Computed values

Cu3GaTe4 (Pmn21) | r2SCAN+rVV10 | volume of the unit cell 409.6 Å³ | number of formula units Z 2 | volume per atom 25.60 Å³
tetragonal Cu3Ru2 (#139) | DFT-HSE06 | volume of the unit cell 125.7 Å³ | number of atoms in the cell 10 | volume per atom 12.57 Å³
tetragonal MoNiTi4 (#123) | HSE03 | volume of the unit cell 91.54 Å³ | number of formula units Z 1
tetragonal CsRbTe (#129) | r2SCAN+rVV10 | volume of the unit cell (Z = 2) 294.1 Å³
monoclinic B2Bi4O9 (#14) | RPBE (remark: it relaxed far from the starting structure) | volume of the unit cell 931.8 Å³ | number of atoms in the cell 60
fcc titanium | DFT-PBE | volume of the unit cell 69.52 Å³ | number of atoms in the cell 4
hexagonal MoNbSe4 (#187) | GFN1-xTB (tight binding) | volume of the unit cell 112.6 Å³ | number of atoms in the cell 6
orthorhombic Al3As4B (#38) | DFT-PBEsol | volume of the unit cell 326.8 Å³ | number of formula units Z 2
monoclinic AgCu2Sn6 (#12) | DFT-PBEsol | volume of the unit cell (18 atoms) 394.5 Å³
orthorhombic Ge2Ru (#64) | HISS | volume of the unit cell (24 atoms) 375.6 Å³
orthorhombic SnZr2 (#62) | PET-MAD-S 1.6 (machine-learned potential) | volume of the unit cell 269.0 Å³ | number of atoms in the cell 12
hexagonal AgCuSi (#194) | DFT-r2SCAN | volume of the unit cell (Z = 2) 88.26 Å³ | volume per atom 14.71 Å³
CsAg2AuS2 (C2/c) | DFT-PBEsol | volume of the unit cell (Z = 4) 710.6 Å³
trigonal GeSi5 (#164) | CHGNet 0.3.0 (machine-learned potential) | volume of the unit cell 251.0 Å³ | number of formula units Z 2
orthorhombic NbRb3Se2Te2 (#42) | PBEsol+D3(BJ) | volume of the unit cell 1132 Å³ | number of formula units Z 4
rhombohedral AgNbS2 (#166) | r2SCAN+rVV10 | volume of the unit cell (hexagonal axes) 434.4 Å³ | number of atoms in the cell 24
orthorhombic Fe2Y6Zn (#71) | DFT-r2SCAN | volume of the unit cell (36 atoms) 918.4 Å³
tetragonal Al4CrCu4W3 (#107) | DFT-r2SCAN | volume of the unit cell (24 atoms) 329.5 Å³
MgScNO (P4/mmm) | DFT-PBEsol | volume of the unit cell (4 atoms) 41.85 Å³
orthorhombic O6SnSr2Ti (#25) | MACE-MPA-0 (machine-learned potential) | volume of the unit cell (10 atoms) 131.3 Å³
trigonal Bi2O6Ra (#162) | r2SCAN+D3(BJ) | volume of the unit cell (Z = 1) 161.4 Å³
tetragonal Al2RhRu (#123) | PET-OMat-S (machine-learned potential) | volume of the unit cell (Z = 1) 53.95 Å³
orthorhombic magnesium tin nitride (MgSnN2) (#26) | r2SCAN+rVV10 | volume of the unit cell (8 atoms) 110.2 Å³
triclinic Bi7LuO48V8Zn16 (#1) | HSEsol | volume of the unit cell (80 atoms) 1007 Å³
tetragonal CrCs2Cu2S4 (#132) | DFT-r2SCAN | volume of the unit cell (18 atoms) 440.8 Å³ | volume per atom 24.49 Å³
cubic AlCuPt2 (#225) | DFT-HSE06 | volume of the unit cell 220.6 Å³ | number of formula units Z 4
orthorhombic CeMnO3 (#62) | DFT-r2SCAN | volume of the unit cell 242.4 Å³ | number of formula units Z 4 | volume per atom 12.12 Å³
tetragonal magnesium titanium trioxide (MgTiO3) (#99) | DFT (LDA) | volume of the unit cell (Z = 1) 58.16 Å³
cubic AgAlCu (#216) | DFT-r2SCAN | volume of the unit cell 201.7 Å³ | number of atoms in the cell 12 | volume per atom 16.81 Å³
orthorhombic B4CoFe2La2Pt (#21) | DFT-PBEsol (remark: doubtful: it relaxed to a cell whose proportions differ from the given one's by over 8%) | volume of the unit cell 273.9 Å³ | number of atoms in the cell 20 | volume per atom 13.70 Å³
rhombohedral cesium trichlorogermanate (#160) | WC | volume of the unit cell (hexagonal axes, Z = 3) 435.7 Å³ | volume per atom 29.05 Å³
orthorhombic FeMn3Ni6Pt2 (#25) | DFT-PBEsol | volume of the unit cell 141.8 Å³ | number of formula units Z 1